Computed values

BaAg2S2 (10-12) surface [P-3m1, trigonal], top layer S, then Ag, from the bulk band edges
functional: HSE06
surface electron affinity χ: 3.11 eV

YMoN3 (110) surface [C2/c, monoclinic], top layer half a plane of N, then Y, from the bulk band edges
functional: r²SCAN
surface electron affinity χ: 3.53 eV